K2HfZr3N6 (space group Amm2) / r2SCAN / unit cell volume 375.4 Å³ / number of atoms in the cell 24 / volume per atom 15.64 Å³
Ta2PtAl3 (space group P63/mmc) / mBEEF / unit cell volume 180.8 Å³ / number of formula units Z 2
MnCo2B4 (space group Immm) / r2SCAN / unit cell volume 107.4 Å³ / number of atoms in the cell 14
AlGeTe (space group R-3m) / r2SCAN+rVV10 / unit cell volume (hexagonal axes, 18 atoms) 506.0 Å³
RbAu4Bi4 (space group P42/nmc) / r2SCAN+rVV10 / unit cell volume 504.4 Å³ / number of atoms in the cell 18
HfZr2Co3Zn3In3 (space group Imm2) / r2SCAN+SOC / unit cell volume (24 atoms) 384.8 Å³
C4H4TlI3N2 (space group P-1) / rVV10 / unit cell volume 565.4 Å³ / number of atoms in the cell 28 / volume per atom 20.19 Å³
tetragonal SRO (space group I4/mcm) / PBEsol / unit cell volume 237.6 Å³ / number of atoms in the cell 20